Computed values

crystal	space group	system	theory	result	experimental value
TaWSi4	P6222	without spin polarization	r2SCAN meta-GGA	calculated density 9.53 g/cm3; cohesive energy per atom 6.11 eV per atom; electronic DOS g(E_F) 0.204 per eV per atom	-
La3AlO	Pm-3m	-	r2SCAN meta-GGA	calculated density 5.97 g/cm3; energy relative to competing phases -31 meV/atom; cohesive energy per atom 5.10 eV per atom; electronic DOS g(E_F) 0.48 per eV per atom	-
LuZn3Sn	I4mm	-	DFT (PBE)	calculated density 8.21 g/cm3; energy relative to competing phases 73 meV/atom; cohesive energy per atom 2.37 eV per atom; electronic DOS g(E_F) 0.19 per eV per atom	-
LiNdAs2	P4/nmm	-	DFT (PBE)	calculated density 5.92 g/cm3; energy relative to competing phases -2 meV/atom; electronic DOS g(E_F) 0.21 per eV per atom	-
rhombohedral FeF3	R-3c	-	r2SCAN+rVV10	calculated density 3.89 g/cm3; energy relative to competing phases -259 meV/atom; cohesive energy per atom 4.54 eV per atom	density = 3.52 g/cm³ (293 K), cohesive energy = 4.25 eV per atom (heats of formation)
LiB9	P63/mmc	-	DFT (PBE)	calculated density 2.32 g/cm3; energy relative to competing phases 315 meV/atom; cohesive energy per atom 5.59 eV per atom; electronic DOS g(E_F) 0.18 per eV per atom	-
Eu4Bi3	I-43d	-	r2SCAN+rVV10	calculated density 8.68 g/cm3; energy relative to competing phases -42 meV/atom; cohesive energy per atom 3.60 eV per atom; electronic DOS g(E_F) 1.23 per eV per atom	-
CaYS2	R-3m	-	r2SCAN+rVV10	calculated density 3.71 g/cm3; energy relative to competing phases 17 meV/atom; cohesive energy per atom 5.56 eV per atom; electronic DOS g(E_F) 0.33 per eV per atom	-
LuPt	Pnma	-	r2SCAN meta-GGA	calculated density 14.85 g/cm3; energy relative to competing phases -84 meV/atom; cohesive energy per atom 6.39 eV per atom; electronic DOS g(E_F) 0.52 per eV per atom	-
TaBe2	P63/mmc	-	r2SCAN meta-GGA	calculated density 9.61 g/cm3; energy relative to competing phases 28 meV/atom; cohesive energy per atom 5.41 eV per atom; electronic DOS g(E_F) 0.51 per eV per atom	TaBe2 (Fd-3m): density = 9.577 g/cm³ (X-ray density)
NaSc2TaC2	P63/mmc	-	r2SCAN meta-GGA	calculated density 5.09 g/cm3; cohesive energy per atom 5.93 eV per atom; electronic DOS g(E_F) 0.51 per eV per atom	-
iodine dioxide fluoride	P212121	-	r2SCAN+rVV10	calculated density 5.21 g/cm3; energy relative to competing phases -24 meV/atom; cohesive energy per atom 2.76 eV per atom	-
Eu3Cu2Be2P4	P-3m1	-	r2SCAN meta-GGA	calculated density 5.98 g/cm3; energy relative to competing phases 22 meV/atom; cohesive energy per atom 4.15 eV per atom; electronic DOS g(E_F) 0.36 per eV per atom	-
Ti2Al3C4	P63/mmc	-	r2SCAN meta-GGA	calculated density 3.86 g/cm3; energy relative to competing phases 34 meV/atom; cohesive energy per atom 6.14 eV per atom; electronic DOS g(E_F) 0.14 per eV per atom	-
MgMoO3(SeO3)	P63	-	r2SCAN+U	calculated density 3.80 g/cm3; energy relative to competing phases 47 meV/atom	-
Sb5Te4	C2/m	-	r2SCAN meta-GGA	calculated density 6.25 g/cm3; energy relative to competing phases 39 meV/atom; cohesive energy per atom 2.48 eV per atom; electronic DOS g(E_F) 0.27 per eV per atom	-
HfTaC2	P4/mmm	-	DFT (PBEsol)	calculated density 13.83 g/cm3; average nearest-neighbour interatomic distance 2.253 Å; average distance from Ta to its 6 nearest neighbors 2.258 Å; average distance from Hf to its 6 nearest neighbors 2.258 Å	Ta0.5Hf0.5C (alloy, rock salt, Fm-3m): density = 13.6 g/cm³ (X-ray diffraction)
BaNiFeF7	Imma	-	DFT (PBE)	calculated density 3.93 g/cm3; cohesive energy per atom 4.53 eV per atom	-
KNb4O5F	P4/mmm	-	DFT (PBE)	calculated density 5.71 g/cm3; energy relative to competing phases -22 meV/atom; cohesive energy per atom 6.47 eV per atom; electronic DOS g(E_F) 0.21 per eV per atom	-
KLaP2Se6	P21	-	r2SCAN+rVV10	calculated density 4.36 g/cm3; energy relative to competing phases 5 meV/atom; cohesive energy per atom 3.86 eV per atom	-
Pb2InI5	I4/mcm	-	r2SCAN+rVV10	calculated density 6.53 g/cm3; energy relative to competing phases 16 meV/atom; cohesive energy per atom 2.68 eV per atom	-
Li2ReRuP2	P-4m2	-	r2SCAN meta-GGA	calculated density 6.49 g/cm3; cohesive energy per atom 4.53 eV per atom; electronic DOS g(E_F) 0.519 per eV per atom	-
L12 LiAu3	-	-	r2SCAN meta-GGA	calculated density 15.23 g/cm3; cohesive energy per atom 3.33 eV per atom; electronic DOS g(E_F) 0.29 per eV per atom	-
caesium azide	R-3m	-	r2SCAN meta-GGA	calculated density 3.42 g/cm3; cohesive energy per atom 3.93 eV per atom	CsN3 (I4/mcm): density = 3.5 g/cm³ (approximate)
sodium azide	I4/mcm	-	r2SCAN+rVV10	calculated density 2.23 g/cm3; energy relative to competing phases 12 meV/atom; cohesive energy per atom 4.04 eV per atom	NaN3 (hexagonal, R-3m): density = 1.846 g/cm³ (293 K)
CaMoO3	Pnma	-	r2SCAN meta-GGA	calculated density 5.16 g/cm3; energy relative to competing phases 35 meV/atom; cohesive energy per atom 5.86 eV per atom; electronic DOS g(E_F) 0.26 per eV per atom	density = 5.171 g/cm³ (perovskite type, X-ray cell volume)
MoTcFeB2	Cmmm	-	r2SCAN meta-GGA	calculated density 8.74 g/cm3; energy relative to competing phases -4 meV/atom; cohesive energy per atom 6.19 eV per atom; electronic DOS g(E_F) 0.38 per eV per atom	-
molybdenum monoboride	Pnma	-	r2SCAN meta-GGA	calculated density 8.59 g/cm3; energy relative to competing phases 27 meV/atom; cohesive energy per atom 6.41 eV per atom; electronic DOS g(E_F) 0.46 per eV per atom	MoB (α, I41/amd): density = 8.8 g/cm³
Y3Cu4Si4	Immm	-	r2SCAN meta-GGA	calculated density 5.71 g/cm3; cohesive energy per atom 4.91 eV per atom; electronic DOS g(E_F) 0.197 per eV per atom	-
CaTcO3	Pnma	-	r2SCAN meta-GGA	calculated density 5.33 g/cm3; energy relative to competing phases -56 meV/atom; cohesive energy per atom 5.81 eV per atom	-
TlTaBr6Cl2	P-1	-	r2SCAN+rVV10	calculated density 5.23 g/cm3; energy relative to competing phases 30 meV/atom; cohesive energy per atom 3.20 eV per atom	-
TaNb3	P4/mmm	-	DFT (PBEsol)	calculated density 10.87 g/cm3; average nearest-neighbour interatomic distance 2.833 Å; a-axis length 3.271 Å; unit-cell edge length c 6.562 Å; average first-shell bond length around the Nb site 2.981 Å	-